Computed values

Calculations on VMo₂Mn₆Si₃ in No. 12 with PBEsol yield an energy of formation of -0.39 eV/atom.
Calculations on HfTe in No. 129 with LDA yield a density of states within about 0.4 eV of the Fermi level of 0.679 states/eV per atom.
Calculations on Co₄ZrTaSi₄ in No. 65 ((001) biaxial strain, ε = -0.8%) with HSE06 yield a density of states within about 0.2 eV of the Fermi level of 0.287 states/eV per atom, an energy relative to the unstrained cell of 2.536 meV/atom and a mean in-plane stress, positive in tension of -4.091 GPa.
Calculations on HfZrO₄ in No. 88 with r2SCAN yield a bulk over shear modulus of 2.92, a longitudinal sound speed of 5.85 km/s, a transverse sound speed of 2.84 km/s, a mean sound speed of 3.19 km/s, a Debye temperature of 425 K and a minimum lattice thermal conductivity of 1.3 W/(m K).
Calculations on FeCo2B in Pnma with r2SCAN yield a volume of 9.5 Å³/atom.
Calculations on TlMgF₃ in No. 194 with r2SCAN+U, scaled to measurement yield an energy of Mn²⁺'s emission from r2SCAN+U of 2.15 eV.
With r2SCAN, we obtain for Mn₂RhPd₉ in No. 123 a resistivity times mean free path along worst axis of 14.8 ×10⁻¹⁶ Ω m² and a spin polarisation of current of 45 %.
With PET-OMAD-S (machine-learned potential), we obtain for CaCd₅ in No. 191 a shear modulus (Hill average) of 25.82 GPa, a Young's modulus (Hill average) of 66.73 GPa, an elastic constant C11 of 83.95 GPa, an elastic constant C12 of 33.14 GPa, an elastic constant C13 of 36.14 GPa and an elastic constant C33 of 106.9 GPa.